| Formula | Space group | Functional | Result |
|---|---|---|---|
| Tl2Te5 | I4/m | r²SCAN+rVV10 | cell volume V (Z = 2) 491.4 Å³ |
| osmium digermanide | C2/m, monoclinic | LDA | unit cell volume (Z = 4) 182.6 Å³ |